DFT results

Within HSE12s+SOC, Mo2Ru3Al in P4/mmm, #123 is found to have a unit cell volume of 82.91 Å³, a number of atoms in the cell of 6 and a volume per atom of 13.82 Å³.
ZrSnS2Se2 in Cm, #8 was studied in r2SCAN+D3(BJ), where its unit cell volume equals 296.6 Å³ and its number of formula units Z equals 2.
Within r2SCAN, Rh2MoWO10 in Pmm2, #25 is found to have a unit cell volume of 158.6 Å³ and a number of formula units Z of 1.
Within r2SCAN, Y2PaMoO8 in Cmmm, #65 is found to have a unit cell volume (Z = 2) of 337.2 Å³.